First-principles data

monoclinic Au2TiHf [C2/m, no. 12] was studied in GGA-PBEsol, where its cell volume equals 283.9 Å³ and its number of formula units Z equals 4. tetragonal Al3AgSr [I4mm, no. 107] was studied in r²SCAN, where its cell volume (10 atoms) equals 217.9 Å³. Within r2SCAN+rVV10, Pd7Fe [Fm-3m] is found to have a cell volume (Z = 4) of 463.9 Å³ and a volume per atom of 14.50 Å³. Within GGA-PBEsol, Fe2Co8Ni5Pd [Cm] is found to have a cell volume of 344.7 Å³, a number of atoms in the cell of 32 and a volume per atom of 10.77 Å³.